DFT results

| Crystal | Symmetry | System | Method | Result |
|---|---|---|---|---|
| tetragonal In2Te2S | I41md | n-type conduction | HSE06+SOC | thermoelectric power at 600 K and a carrier density of 1e+18 cm⁻³ -564 uV/K; thermoelectric power at 600 K and a carrier density of 1e+19 cm⁻³ -375 uV/K; thermoelectric power at 600 K and a carrier density of 1e+20 cm⁻³ -222 uV/K; thermoelectric power at 600 K and a carrier density of 1e+21 cm⁻³ -89 uV/K |
| triclinic BaMn2(P2O7)2 | P-1 | Ba 3d5/2 | r2SCAN+U | electron binding energy with the valence band edge Ev taken as zero 777.83 eV |
| monoclinic NaCrP2S6 | P21/c | - | DFT (r2SCAN) | shear modulus 9.4 GPa; Young's modulus (Y) 23.9 GPa; transverse contraction ratio 0.27; density ρ 2.38 g/cm3; bulk modulus under hydrostatic loading 11.1 GPa; Ranganathan–Ostoja-Starzewski anisotropy index 7.8 |
| monoclinic TeS2 (tellurium disulfide) | C2 | - | r2SCAN+rVV10 | elastic tensor component C44 24.0 GPa; elastic tensor component C55 13.8 GPa; elastic tensor component C66 8.8 GPa; elastic tensor component C15 2.4 GPa; elastic tensor component C25 -5.8 GPa; elastic tensor component C35 3.5 GPa |
| orthorhombic MnV2O5 | Cmcm | - | r2SCAN+U with the gap of HSE06, with independent particles | Im(ñ) of the film at 193 nm 1.02; film RI at 193 nm 2.24 |
| tetragonal FeRu4Al3 | P4/mmm | - | DFT (r2SCAN) | total magnetic moment per atom 0.00 Bohr magnetons per atom |
| monoclinic Ti2Pt3 | C2/m | - | EAM (force field) | incompressibility 192 GPa |
| Ge(TeO3)2 | P21/c | Al on Ge's site, in the growth that favours it most | r2SCAN with HSE06 band edges | formation energy at the VBM for charge state 0 1.59 eV; formation energy at the VBM for charge state -1 2.91 eV |